First-principles data

crystal & space group & case & method & workfunction [eV] \\
\hline
Pd5Ni & P4/mmm & (110) surface, 5.8 Å film & HISS & 4.8 \\
MnCoZn$_{2}$ (100) surface & I4/mmm & 5.5 Å film & SOGGA & 4.3 \\